{"formula": "hcp Al", "case": "Li_Al center, 4.17% Li-doped", "xc": "r2SCAN", "lattice constant a [Å]": 2.813, "lattice constant c [Å]": 4.648, "mean distance from the doped site to its 12 nearest neighbours [Å]": 2.821, "change in volume per atom [%]": -0.142}
{"formula": "Li₅CoN₂Br", "sg": "P4/mmm", "xc": "r2SCAN", "energy above hull [meV/atom]": 6, "cohesive energy [eV/atom]": 3.32, "density [g/cm³]": 2.64}
{"formula": "Ag₁₄ZnSb", "sg": "Amm2", "xc": "r2SCAN", "electrons per atom (filled shells, Sb 5p)": 3.9, "band centre from the Fermi level (filled shells, Sb 5p) [eV]": -3.98}
{"formula": "Ca₂Au₉Sn", "sg": "R3̄m", "xc": "r2SCAN", "reflectance (450 nm) [%]": 57, "reflectance (550 nm) [%]": 58, "reflectance (633 nm) [%]": 68, "reflectance (650 nm) [%]": 70}
{"formula": "Hf₆Ru₇Ga₁₆", "sg": "Fm3̄m", "xc": "r2SCAN", "interband ε2 (3 eV)": 10, "interband ε2 (5 eV)": 12}
{"formula": "BaNbSbO₆", "sg": "P3̄1c", "xc": "r2SCAN shifted to the HSE06 gap", "onset of direct absorption at 1 per μm [eV]": 4.79, "computed onset above band gap [eV]": 0.58, "onset of direct absorption at 10 per μm [eV]": 5.28, "direct absorption at 589 nm [per μm]": 0.00, "efficiency of an ideal solar cell 0.5 μm thick by direct absorption [%]": 0.0}
{"formula": "ZrMnRh₄Zn₂", "sg": "P4/mmm", "xc": "r2SCAN", "plasma frequency [eV]": 3.09, "rms Fermi velocity [×10⁵ m/s]": 3.34, "resistivity times mean free path [×10⁻¹⁶ Ω m²]": 18.4, "lowest plasma frequency [eV]": 3.00, "highest plasma frequency [eV]": 3.13, "resistivity times mean free path along best axis [×10⁻¹⁶ Ω m²]": 17.5}
{"formula": "PbZnSSe", "sg": "R3m", "case": "at 1 GPa", "xc": "r2SCAN+rVV10", "hole mass (harmonic mean over directions) [m_e]": 0.421}